compound, space group, functional, entropy at 298.15 K [J/(mol K)], observed
HfSiS, P4/nmm, PET-OMAD-S (machine-learned potential), 76.68, -
MgZnTe2, P3m1, DFT-PBEsol, 162.12, -
AlB2-type B₂V, -, DFT-PBEsol, 30.63, standard entropy 7.2 cal/(mol K) (298 K)
AlBN₂, "P4̄m2, No. 115", PET-OMAD-S (machine-learned potential), 30.868, -
matlockite (PbFCl), P4/nmm, DFT-PBEsol, 118.05, standard entropy 121.8 J/(mol K) (298 K)
AsNaZn, "P4/nmm, No. 129", PET-OMAD-S (machine-learned potential), 112.14, -
wurtzite GaP, P63mc, DFT-PBEsol, 52.86, GaP (F-43m): standard entropy 12.4 cal/(mol K) (298 K)
NbIr, P4/mmm, DFT-PBEsol, 72.24, -
RbScS2, R-3m, DFT-PBEsol, 127.20, -
ordered AlP₀.₅Sb₀.₅, "P3m1, No. 156", DFT-PBEsol, 55.90, -
CaCd₂P₂, "P3̄m1, No. 164", PET-OMAD-S (machine-learned potential), 174.60, -
Hg₂La, "P6/mmm, No. 191", DFT-PBEsol, 159.09, -
AlBP₂, "P4̄m2, No. 115", DFT-PBEsol, 65.40, -
InB2N3, P3m1, PET-OMAD-S (machine-learned potential), 66.96, -
delafossite CuGaO₂, -, PET-OMAD-S (machine-learned potential), 85.80, standard entropy 83.3 J/(mol K) (298 K)
anatase-type O₂Sn, -, DFT-PBEsol, 58.44, "O2Sn (tetragonal, P42/mnm): standard entropy 49 J/(mol K) (298.15 K)"